Computed values

crystal & space group & theory & result \\
\hline
P-3m1 Pr$_2$O$_3$(0001)/I4/mmm Ca$_4$As$_2$O(001) interface & - & r2SCAN+rVV10 & work of separation 0.934 J/m²; shortest distance across 2.24 Å; interface dipole 0.205 eV \\
NbAl & Fd-3m & PBEsol & lowest optical phonon at the zone centre (negative if imaginary) 198.4 cm⁻¹ \\
Cs3LiPu2S6 & C2/m & HSE06 & calculated band gap 1.7 eV \\
Sr$_2$BiF$_8$ & Immm & r²SCAN & interband ε2 (3 eV) 0.40; interband ε2 (5 eV) 2.3 \\